Simulation summary

With DFT (r2SCAN), we obtain for KAu2Zn2 (No. 139) a density ρ of 8.55 g/cm3, a crystal binding energy relative to isolated atoms of 2.37 eV atom⁻¹ and a N(EF) of 0.35 per eV per atom. With DFT (r2SCAN), we obtain for CsGa6 (Pm-3m) a density ρ of 4.229 g/cm3, an average nearest-neighbor distance of 2.649 angstrom, a unit-cell parameter a of 6.004 angstrom and a mean distance between the cesium site and the 24 closest atoms of 4.406 angstrom. With r2SCAN+rVV10, we obtain for LiV7(NH3)Se14 (P1) a density ρ of 3.95 g/cm3. Calculations on Sc2Ti3IrO12 (P2) with r2SCAN+U yield a density ρ of 5.20 g/cm3 and a formation energy with respect to competing phases of 49 meV atom⁻¹. Calculations on amorphous Te64Se20Sb16 with r2SCAN+rVV10 (remark: a learned potential made the glass) yield a density ρ of 5.64 g/cm3. With DFT (PBEsol), we obtain for NaLiAgP (No. 216) a density ρ of 4.398 g/cm3, an average nearest-neighbor distance of 2.745 angstrom, a unit-cell parameter a of 6.340 angstrom and a mean distance between the phosphorus site and the 8 closest atoms of 2.745 angstrom. Calculations on Mg2HgTe3 (No. 44) with r2SCAN+rVV10 yield a density ρ of 5.17 g/cm3, a formation energy with respect to competing phases of 12 meV atom⁻¹ and a crystal binding energy relative to isolated atoms of 2.71 eV atom⁻¹. With r2SCAN+rVV10, we obtain for ScAg3GaBi3 (No. 194) a density ρ of 9.25 g/cm3, a formation energy with respect to competing phases of 244 meV atom⁻¹, a crystal binding energy relative to isolated atoms of 3.04 eV atom⁻¹ and a N(EF) of 0.45 per eV per atom. With DFT (r2SCAN), we obtain for LaTi4Se8 (R-3m) a density ρ of 4.90 g/cm3. With r2SCAN+rVV10, we obtain for AlC (No. 147) a density ρ of 2.58 g/cm3, a formation energy with respect to competing phases of 170 meV atom⁻¹, a crystal binding energy relative to isolated atoms of 5.75 eV atom⁻¹ and a N(EF) of 0.07 per eV per atom. Calculations on ThVC2 (No. 194) with DFT (r2SCAN) yield a density ρ of 9.82 g/cm3, a formation energy with respect to competing phases of 344 meV atom⁻¹, a crystal binding energy relative to isolated atoms of 6.64 eV atom⁻¹ and a N(EF) of 0.51 per eV per atom. Calculations on SrLa2MnO6 (No. 11) with r2SCAN+U yield a density ρ of 6.33 g/cm3 and a formation energy with respect to competing phases of 47 meV atom⁻¹.